Computed values

We ran r²SCAN shifted to the HSE06 gap on HP-KB3O5 and found that its n∞ is 1.58, its high-frequency relative permittivity is 2.51, its refractive index n (λ = 589 nm) is 1.59, its optical birefringence (λ → ∞) is 0.066, its double refraction for 589 nm light is 0.067 and its V-number is 94.